1. MnCeSr2O6 (No. 14): r²SCAN+U Curie-Weiss temperature θCW -39 K
2. MoMnMg2O6 (No. 1): r²SCAN+U Curie-Weiss temperature θCW 107 K